Simulation summary

According to DFT-LDA, rock-salt SnAs has a cell volume V (8 atoms) of 181.9 Å³ and a volume per atom of 22.74 Å³.